First-principles data

r2SCAN, for the best-conducting or the mean polarisation run on AsSnTe3 in R3m, wavelength: 633, thickness: 10 finished: photon energy for an interband contribution of 1 to the imaginary permittivity (light polarized along the best-conducting direction or polarization-averaged) = 0.36 eV